compound, symmetry, system, functional, result
barium strontium aluminum silicide (BaSrAl2Si2), #164, -, r2SCAN, energy above the ground-state hull 1 meV atom⁻¹; E_coh per atom 3.86 eV/atom; electronic density of states at the Fermi level N(EF) 0.42 per eV per atom; bare Sommerfeld coefficient 5.94 mJ/(mol K²); theoretical density 3.51 g/cm3
Al2MgSe3Te, #1, -, r²SCAN+rVV10, constant-volume heat capacity at 50 K 53.9 J/(mol K); constant-volume heat capacity at 100 K 98.7 J/(mol K); constant-volume heat capacity at 200 K 143.5 J/(mol K); constant-volume heat capacity at 298 K 158.9 J/(mol K); constant-volume heat capacity at 600 K 170.1 J/(mol K); constant-volume heat capacity at 1000 K 172.9 J/(mol K)
MgFe6Ge4, R-3m, "(10-11) surface, 4.2 Å film", PBEsol+DMFT, electronic specific heat coefficient Cel/T 217.5 mJ/(mol K²)
Ag2CdSiTe4, #121, -, r²SCAN+rVV10, constant-volume heat capacity at 50 K 99.2 J/(mol K); constant-volume heat capacity at 100 K 151.2 J/(mol K); constant-volume heat capacity at 200 K 182.4 J/(mol K); constant-volume heat capacity at 298 K 191.2 J/(mol K); constant-volume heat capacity at 600 K 197.6 J/(mol K); constant-volume heat capacity at 1000 K 198.4 J/(mol K)
MgV8O20, Pm, -, r²SCAN+U+rVV10, energy above the ground-state hull 58 meV atom⁻¹; electronic density of states at the Fermi level N(EF) 0.15 per eV per atom; bare Sommerfeld coefficient 10.1 mJ/(mol K²); theoretical density 3.56 g/cm3
CaNiAl6 intermetallic, #123, -, r2SCAN, energy above the ground-state hull 13 meV atom⁻¹; E_coh per atom 3.87 eV/atom; electronic density of states at the Fermi level N(EF) 0.32 per eV per atom; bare Sommerfeld coefficient 6.08 mJ/(mol K²); theoretical density 2.96 g/cm3
BBi3O9Te, #173, -, r2SCAN, phonon entropy at 50 K 36 J/(mol K); phonon entropy at 100 K 102 J/(mol K); phonon entropy at 200 K 220 J/(mol K); phonon entropy at 298 K 315 J/(mol K); phonon entropy at 600 K 518 J/(mol K); phonon entropy at 1000 K 686 J/(mol K)
titanium aluminum silicide (Ti6AlSi), #187, -, r2SCAN, energy above the ground-state hull 34 meV atom⁻¹; E_coh per atom 4.93 eV/atom; electronic density of states at the Fermi level N(EF) 0.61 per eV per atom; bare Sommerfeld coefficient 11.60 mJ/(mol K²); theoretical density 4.44 g/cm3